Simulation summary

Formula & Space group & Theory & Remark & Magnetic moment [μB/formula unit] \\
\hline
MnZnO$_2$ (manganese zinc oxide) & P$\bar{4}$m2 & LDA & other calculations of this phase find no net moment & 4.96 \\
Y$_2$CuHfO$_6$ (yttrium copper hafnium oxide) & Pc & r2SCAN & - & 0.00 \\
Fr2LiMnH6 & P-3m1 & r2SCAN & - & 0.00 \\
WReAl2 & Pmma & r2SCAN & - & 0.00 \\
AgNO3·H2O & C2 & r2SCAN & - & 0.00 \\
Fe$_2$Li$_7$O$_2$Cl$_9$ & Immm & r2SCAN & - & 0.00 \\
CdGeI & P$\bar{3}$m1 & r2SCAN+D4 & - & 0.00 \\
CsCuSe4 & P212121 & r2SCAN & - & 0.00 \\